Computed values

TPSS predicts that cassiterite (SnO₂) (remark: doubtful: it includes the strain energy of another functional's geometry) has an energy relative to the Pbcn structure of -15.32 meV/atom.
r2SCAN+rVV10 gives Ba₆BiAs₂Cl₃ in C2/m, #12 an energy above hull of 42 meV/atom, a cohesive energy of 4.12 eV/atom, a density of 4.78 g/cm³ and a formation energy with spin-orbit coupling of -1.956 eV/atom.
PET-OMat-S (machine-learned potential) predicts that Y₃In₃Si in Imm2, #44 has a shear modulus (Hill average) of 24.61 GPa, a Young's modulus (Hill average) of 64.61 GPa, a Poisson's ratio (Hill average) of 0.312, a longitudinal speed of sound in a polycrystal of 3.929 km/s, a transverse speed of sound in a polycrystal of 2.052 km/s and an elastic Debye temperature of 230.9 K.
HSE06 with spin–orbit coupling predicts that valence-band holes in SrTa₂O₃(PO₄)₂ in R3̄m, #166 has a Seebeck coefficient at 600 K (doping 1e+18 per cm³) of 792 μV/K, a Seebeck coefficient at 600 K (doping 1e+19 per cm³) of 593 μV/K, a Seebeck coefficient at 600 K (doping 1e+20 per cm³) of 395 μV/K and a Seebeck coefficient at 600 K (doping 1e+21 per cm³) of 194 μV/K.